CsCl-type CoFe / PET-OMat-S (machine-learned potential) / unit-cell volume: 22.96 Å³ / number of atoms in the cell: 2 / volume per atom: 11.48 Å³